{"formula": "calcium zinc phosphate", "sg": "P-1", "case": "T = 600 K", "xc": "r2SCAN", "heat-carrier mean free path (median) [nm]": 14, "median group speed of heat-conducting phonon modes [km s⁻¹]": 2.8, "median phonon lifetime (heat-carrying modes) [ps]": 3.6}
{"formula": "C18H18Cl2N2O2", "sg": "P-1", "xc": "r²SCAN+rVV10", "mean Bader atomic volume of carbon [Å3]": 10.3, "mean Bader atomic volume of hydrogen [Å3]": 5.3, "mean Bader atomic volume of oxygen [Å3]": 16.9, "mean Bader atomic volume of nitrogen [Å3]": 14.1, "mean Bader atomic volume of chlorine [Å3]": 29.3}
{"formula": "CaMg2Rh", "sg": "Pnma", "xc": "r2SCAN", "unscreened Drude plasma energy [eV]": 3.79, "smallest principal value of unscreened ħω_p [eV]": 3.47, "lowest plasmon excitation energy [eV]": 7.47, "localised surface plasmon Q factor (−ε_1/ε_2) for 633 nm light": 0.49, "solar energy absorption of an opaque layer [%]": 35, "visible light transmittance of a 10 nm film [%]": 33}
{"formula": "TlBi2Cl7(10-1) surface", "sg": "P-1", "case": "top layer Cl, then Cl and 3 Cl", "xc": "r²SCAN+rVV10", "theoretical surface gap [eV]": 3.43}
{"formula": "NASICON-type AgHf2(PO4)3", "xc": "HSE06", "high-frequency dielectric constant ε_∞": 2.81, "optical index n": 1.68, "birefringence": 0.031, "electronic zero-frequency reflectivity R(0)": 0.064, "electronic polarizability α_e [Å³ per formula unit]": 23.0}
{"formula": "MnGe2F6", "sg": "P21/c", "case": "at 300 K", "xc": "r²SCAN+U", "median speed of the phonons responsible for heat conduction along the easiest heat-flow direction [km s⁻¹]": 1.6, "median phonon scattering time for heat-carrying modes in the direction of best heat conduction [ps]": 4.3}
{"formula": "orthorhombic Ba2SiO4", "sg": "Pnma", "case": "Si vacancy, in the growth that favours it most", "xc": "r²SCAN with HSE06 band edges", "remark": "further charges may be stable", "defect formation energy at the valence band maximum (q = +3) [eV]": -1.42, "defect formation energy at the valence band maximum (q = +2) [eV]": -0.85, "defect formation energy at the valence band maximum (q = +1) [eV]": 0.93, "defect formation energy at the valence band maximum (q = 0) [eV]": 3.00, "defect formation energy at the valence band maximum (q = -1) [eV]": 5.85, "defect formation energy at the valence band maximum (q = -2) [eV]": 8.57}
{"formula": "silver zinc phosphate", "sg": "P21/c", "case": "H at an interstitial site, under the most favorable growth conditions for the defect", "xc": "r²SCAN with HSE06 band edges", "defect formation energy at mid-gap [eV]": 1.19}
{"formula": "NaLa2Ti6Bi10(001) surface", "sg": "Fmmm", "xc": "r²SCAN+rVV10", "electron work function [eV]": 3.45}
{"formula": "Ti3SiC2(0001)/La4Ti3O12(0001)", "xc": "r²SCAN+rVV10", "remark": "this method failed a lab check: work of separation", "ideal work of separation [J m-2]": 2.16}
{"formula": "NaMn2Te3", "sg": "P63/mmc", "xc": "r²SCAN+DMFT at 600 K with no U on the anions and a fixed double counting", "DMFT-calculated visible light transmission (VLT) through a 10 nm metal layer [%]": 45, "E_g from paramagnetic DMFT optics [eV]": 0.0, "DMFT optical spectral weight below 0.5 eV relative to band theory [%]": 103, "optical absorption coefficient α at λ = 5000 nm (DMFT) [per μm]": 16.0, "DMFT-calculated reflectivity R at λ = 5000 nm [%]": 72, "solar-weighted absorptance of a smooth, flat surface from dynamical mean-field theory [%]": 61}
{"formula": "neodymium oxytelluride", "sg": "I4/mmm", "xc": "r²SCAN + spin-orbit coupling", "thermopower S (undoped, T = 900 K) [μV K⁻¹]": 724}